DFT results

calcium palladium silicide (Ca2PdSi) (R3m, #160) by r²SCAN+rVV10 -> compression modulus 30 GPa
intermetallic Zr5Co2Cu (I4/mcm, #140) by DFT-r2SCAN -> Zr 4d PDOS at E_F (states/eV/Zr atom) 0.68, Co 3d PDOS at E_F (states/eV/Co atom) 0.58, Cu 3d PDOS at E_F (states/eV/Cu atom) 0.092